At the MACE-MPA-0 (machine-learned potential) level, KBaFe4As4 [C2/m] shows a volume of the conventional unit cell (Z = 2) of 389.2 Å³ and a volume per atom of 19.46 Å³.
According to r2SCAN-L, HfLu2MgO6 [R-3, No. 148] has a volume of the conventional unit cell (hexagonal axes) of 372.3 Å³ and a number of formula units Z of 3.
According to r²SCAN, B2 CoFe [Pm-3m] has a volume of the conventional unit cell (Z = 1) of 22.83 Å³.
At the GGA-PBE level, SmAgGe [P-62m] shows a volume of the conventional unit cell of 196.7 Å³, a number of atoms in the cell of 9 and a volume per atom of 21.85 Å³.
According to CHGNet 0.3.0 (machine-learned potential), NaNCO [R3m] has a volume of the conventional unit cell (hexagonal axes) of 176.0 Å³, a number of atoms in the cell of 12 and a volume per atom of 14.67 Å³.
According to PBE+U, Pb2Pd3Gd2 [Pbam, No. 55] has a volume of the conventional unit cell (14 atoms) of 320.5 Å³.
According to PET-OMAD-S (machine-learned potential), Ti2MoAl5 [Pmmm] has a volume of the conventional unit cell of 122.0 Å³ and a number of formula units Z of 1.
At the LDA level, HfSi5C6 [R3, No. 146] shows a volume of the conventional unit cell (hexagonal axes, Z = 3) of 392.9 Å³.
According to LDA, RbTlAu2I4 [I222] has a volume of the conventional unit cell (16 atoms) of 552.7 Å³.
At the GGA-PBEsol level, Sr2IrRuFe2Ge4 [C222] shows a volume of the conventional unit cell (20 atoms) of 359.7 Å³.
At the LDA level, PbHg3S4 [P-43m] shows a volume of the conventional unit cell of 215.9 Å³ and a number of formula units Z of 1.
At the GGA-PBEsol level, Al7MgBa2 [P-4m2, No. 115] shows a volume of the conventional unit cell (Z = 1) of 236.2 Å³ and a volume per atom of 23.62 Å³.
According to PET-OMAD-S (machine-learned potential), AlZnMg6 [Amm2, No. 38] has a volume of the conventional unit cell of 322.9 Å³ and a number of formula units Z of 2.
At the r²SCAN level, MoVTiB6 [P-6m2, No. 187] shows a volume of the conventional unit cell (9 atoms) of 74.79 Å³.
At the MACE-MPA-0 (machine-learned potential) level, Ga2AlN2As [I-4m2, No. 119] (remark: doubtful: it relaxed to a cell whose proportions differ from the given one's by over 8%) shows a volume of the conventional unit cell of 171.9 Å³ and a number of atoms in the cell of 12.
According to TM, WHf [P21/m, No. 11] has a volume of the conventional unit cell of 72.66 Å³, a number of atoms in the cell of 4 and a volume per atom of 18.16 Å³.